{"compound": "CuHg2BSe4", "space_group": "I-4", "system": "Zn incorporated on the B sublattice, 1/5 substitution", "method": "PBEsol+D3(BJ)", "computed energy of the lowest unoccupied state relative to the highest occupied state [eV]": 0.000}
{"compound": "Ba2Y2Ge2O", "space_group": "I4/mmm", "system": "S substituting for O, 1 in 5", "method": "r²SCAN", "computed energy of the lowest unoccupied state relative to the highest occupied state [eV]": 0.000}